Simulation summary

| compound | space group | theory | average nearest-neighbor distance around S (CN = 6) [Å] |
|---|---|---|---|
| Mg4PbS3Se2 | #12 | PBEsol | 2.705 |